Calculated properties

At the r2SCAN meta-GGA level, the inner-shell 2p electrons of Ni atoms in inverse spinel nickel aluminate (Imma, no. 74) (reference: NiAl, in space group 221) shows a core-level binding energy shift due to initial-state effects of 0.05 eV.